- YCu9In2 (R-3m): r²SCAN avg. Bader vol. (Y) 14.8 Å^3, avg. Bader vol. (Cu) 13.5 Å^3, avg. Bader vol. (In) 18.6 Å^3
- FeMoO4Cl (P4/nmm): r²SCAN+U electron DOS effective mass 8.3 m₀, 300 K effective density of conduction-band states NC 6e+20 cm⁻³, energy difference from the first conduction band to the next with the same spin 0.00 eV, hole eff. mass 5.9 m₀, m*_DOS,h 8.6 m₀, valence band effective density of states Nv at room temperature 6.3e+20 cm⁻³
- LaCuAg (C2/m): r²SCAN width of the hyperbolic frequency range 0.00 eV, average interband ε₂ between 800 and 2500 nm 42
- TiNbW2N4 (Pmm2): GGA-PBEsol lowest ω_opt(Γ) (< 0 if imaginary) 112.4 cm⁻¹, λep 0.529, electron mean free path at room temperature 4.113 nm
- GaB3N4 (P-43m): PBEsol+D3 formation energy -0.8 eV/atom
- VRu2Ir6 (C2/m): r²SCAN unscreened Drude plasma frequency ħω_p 5.53 eV, lowest of the three principal unscreened plasma energies 5.22 eV, Q_LSP (−ε′/ε″) at 633 nm 0.44, opaque-surface solar absorptance α_sol 24 %, luminous transmittance T_lum for a 10 nm thin film 8 %, width of the hyperbolic frequency range 0.00 eV
- (CH3NH3)2AgInBr6 (P-3): r²SCAN+rVV10 distance to the convex hull 30 meV/atom, atomization energy per atom 3.35 eV/atom, mass per unit volume 3.61 g/cc
- CsYHgF6 (P312), +2% uniaxial strain along [0001], other dimensions held: PET-MAD-S 1.6 (machine-learned potential) total energy per atom referenced to zero strain 0.641 meV/atom, uniaxial normal stress (compression negative) 0.443 GPa